formula	space group	method	μ_spin(V) [Bohr magnetons]
lacunar spinel GaV4Se8	#216	MS2	1.23